We ran r2SCAN+rVV10 on Fm-3m Co2MnSi(110) on Cmcm La3TaO7(001) and found that its shortest nearest-neighbour distance across the interface is 1.76 angstrom and its interfacial dipole is 1.38 eV.

When cubic Au(100)/cubic GeTe(100) is calculated with r2SCAN+rVV10, the shortest nearest-neighbour distance across the interface is 2.53 angstrom and the interfacial dipole is 0.866 eV.